Computed values

monolayer WS2 on Y(10-10); r²SCAN+rVV10 with HSE06 band edges (remark: this method failed a lab check: a barrier's change between two contacts, against spectra); n-type Schottky barrier height: 0.632 eV; p-type Schottky barrier height: 1.434 eV
4H-SiC (000-1) covered by ErAs; r²SCAN with HSE06 band edges (remark: this method failed its lab check; 4f levels left out); n-type Schottky barrier height: 2.78 eV; p-type Schottky barrier height: 0.36 eV